* calcium iridium zinc nitride (Ca2IrZnN) (space group P4/mmm): DFT (r2SCAN) 450 nm reflectance 51 %, 550 nm reflectance 51 %, 633 nm reflectance 50 %, 650 nm reflectance 50 %
* Sc6SbTe2 (space group Pnma): DFT (r2SCAN) principal component of the electric field gradient at the antimony site -7.85 ×10²¹ V/m², electric field gradient asymmetry η at the antimony nucleus 0.58, magnitude of CQ(Sb) 103 MHz, maximum antimony nuclear quadrupole resonance (NQR) frequency 29.2 MHz
* La2C2Cl (space group C2/c): DFT (r2SCAN) bulk modulus 57 GPa
* AcFBrI (space group R3m), 2D sheet, 3-layer-thick film: r²SCAN+D3(BJ) cleavage energy 0.2 J/m²
* lanthanum indium nitride (La9In3N2) (space group P-3m1): DFT (PBEsol) EPC constant λ for minority-spin electrons 0.45, transport e-ph coupling strength of minority-spin electrons 0.43
* CaOHBr (space group C2/m): r²SCAN+rVV10 energy separation ΔE to the next valence band 0.15 eV
* In2TeSe2 (space group I41md), interstitial H: r²SCAN+rVV10 with HSE06 band edges (remark: further charges may be stable) trap level Et − Ev (+/-) 1.53 eV, trap depth Ec − Et (+/-) 0.67 eV
* Cu3In (space group Pm-3m): hybrid DFT (HSE06) N(E) within ~0.4 eV of EF 0.224 states/eV per atom
* barium magnesium iron fluoride (BaMgFeF7) (space group P21/c): hybrid DFT (HSE06) theoretical smallest direct gap 5.31 eV
* ScZn2 (space group P63/mmc), (10-12) surface: DFT (r2SCAN) workfunction 3.5 eV
* PtPd2Ga intermetallic (space group P4/mmm): PET-OMat-S (machine-learned potential) lowest Γ-point phonon frequency excluding acoustic modes (imaginary reported as negative) 98.26 1/cm
* sodium cadmium zinc fluoride (NaCd2ZnF8) (space group Cmmm): DFT (r2SCAN) average Na Bader charge 0.91 e, average Cd Bader charge 1.55 e, average Zn Bader charge 1.70 e, average F Bader charge -0.71 e
* rubidium lanthanum magnesium telluride (RbLaMgTe3) (space group Cmcm): r²SCAN+rVV10 shifted to the HSE06 gap a-axis refractive index at 589 nm 2.73, refractive index n along [010] at λ = 589 nm 2.53, refractive index nc at 589 nm 2.66
* Sc6Rh5Al (space group Immm): DFT (r2SCAN) closest Sc–Rh contact distance 2.76 Å, closest Sc–Al contact distance 2.84 Å
* thallium strontium lead selenide (Tl2SrPb2Se4) (space group C2/m): DFT (r2SCAN) average Tl-site bond length (14 nearest neighbors) 3.869 Å
* Nb4Sn3 intermetallic (space group I4/mmm), (101) surface, 3.5 Å thick: DFT (PBEsol) N(E) within ~0.2 eV of EF 0.971 states/eV per atom